DFT results

Calculations on TbNi₃Ga₂ [P6/mmm] with PBE yield a cell volume (18 atoms) of 271.1 Å³ and a volume per atom of 15.06 Å³.